DFT results

[PBEsol] orthorhombic ZrSi3C4 [Amm2, orthorhombic]: conventional cell volume (Z = 2) = 187.8 Å³
[r2SCAN+D3(BJ)] monoclinic SnGeAs2 [Cm, monoclinic]: conventional cell volume = 613.3 Å³, number of formula units Z = 6
[PET-MAD-S 1.6 (machine-learned potential)] rhombohedral Ge2C3 [R-3m, rhombohedral]: conventional cell volume (hexagonal axes) = 324.3 Å³, number of atoms in the cell = 30, volume per atom = 10.81 Å³
[optB86b-vdW] rhombohedral AuSbTe3 [R3m, rhombohedral]: conventional cell volume (hexagonal axes) = 423.2 Å³, number of formula units Z = 3
[PET-OMAD-S (machine-learned potential)] CsCl-type MgPd [Pm-3m, cubic]: conventional cell volume (2 atoms) = 31.07 Å³
[r2SCAN] monoclinic radium azide [C2/m, monoclinic]: conventional cell volume = 262.6 Å³, number of formula units Z = 2
[r2SCAN] CaPtAs [P-6m2]: conventional cell volume = 63.90 Å³, number of formula units Z = 1
[r2SCAN] orthorhombic TiNiP2 [Pnma, orthorhombic]: conventional cell volume (Z = 4) = 211.5 Å³
[r2SCAN+rVV10+SOC] hexagonal NaScO2 [P6_3/mmc, hexagonal]: conventional cell volume = 93.02 Å³, number of atoms in the cell = 8
[vdW-DF3-opt2] Nb2TiTaC4 [P3m1]: conventional cell volume = 100.9 Å³, number of atoms in the cell = 8
[SevenNet-0 (machine-learned potential)] Mg2HfSiO6 [R3]: conventional cell volume (hexagonal axes) = 309.2 Å³, number of atoms in the cell = 30
[TM] antifluorite dimagnesium carbide: conventional cell volume = 158.0 Å³, number of atoms in the cell = 12
[r2SCAN] K2NaCuF6 elpasolite: conventional cell volume = 548.8 Å³, number of formula units Z = 4
[PBE] hexagonal In2GaAlS6 [P-6m2, hexagonal]: conventional cell volume (10 atoms) = 215.0 Å³, volume per atom = 21.50 Å³
[r2SCAN] orthorhombic Y3Mg2Ru [Cmmm, orthorhombic]: conventional cell volume = 596.6 Å³, number of atoms in the cell = 24
[MS-PBEl] tetragonal Cs2MnI5Br [I4mm, tetragonal]: conventional cell volume (18 atoms) = 854.7 Å³
[r2SCAN] Lu6In2O [Fm-3m]: conventional cell volume = 833.2 Å³, number of atoms in the cell = 36
[r2SCAN+D3(BJ)] triclinic C10H12P2 [P-1, triclinic]: conventional cell volume (Z = 2) = 496.2 Å³
[PBEsol] tetragonal Ga5PAs4 [I-4m2, tetragonal]: conventional cell volume = 442.4 Å³, number of formula units Z = 2
[PBEsol] cubic Mg3Sc [Pm-3m, cubic]: conventional cell volume = 89.93 Å³, number of atoms in the cell = 4
[r2SCAN+SOC] tetragonal Sc3Zn2In [P4/mmm, tetragonal]: conventional cell volume = 118.3 Å³, number of atoms in the cell = 6
[r2SCAN] CaAg2Se4 [I41/a]: conventional cell volume = 690.3 Å³, number of formula units Z = 4
[PBE+D3] SrGa2S4 [Fddd]: conventional cell volume (Z = 32) = 5170 Å³, volume per atom = 23.08 Å³
[PBEsol] orthorhombic HfZr3O8 [C222, orthorhombic]: conventional cell volume = 339.9 Å³, number of atoms in the cell = 24, volume per atom = 14.16 Å³
[r2SCAN+D3(BJ)-ATM] monoclinic Li2Tl2STe3 [C2, monoclinic]: conventional cell volume = 492.5 Å³, number of formula units Z = 2
[RPBE] trigonal Pb3Si [P3m1, trigonal]: conventional cell volume = 152.8 Å³, number of atoms in the cell = 4
[r2SCAN] orthorhombic La3NTe3 [Pnma, orthorhombic]: conventional cell volume = 893.2 Å³, number of atoms in the cell = 28, volume per atom = 31.90 Å³
[r2SCAN] monoclinic Li2CuSbS4 [Pc, monoclinic]: conventional cell volume (16 atoms) = 335.7 Å³
[MS-B86bl] tetragonal MgY3GaSi [I4/mmm, tetragonal]: conventional cell volume = 575.5 Å³, number of formula units Z = 4
[PET-OMat-S (machine-learned potential)] tetragonal Li2InSb [P4/mmm, tetragonal]: conventional cell volume = 82.17 Å³, number of atoms in the cell = 4
[PBEsol] antifluorite Mg2Sn [Fm-3m]: conventional cell volume = 306.8 Å³, number of formula units Z = 4
[vdW-DF3-opt2] RbBaHgSb [F-43m]: conventional cell volume (Z = 4) = 584.9 Å³